First-principles data

LiBa₃Sc₂GaAs₂O₅ (I4̄m2, tetragonal) (light: sun, lifetime: 1, gap: HSE06, bands: semilocal) was studied in HSE06, with r2SCAN's spin-orbit correction, where its calculated cell absorber Eg equals 1.40 eV.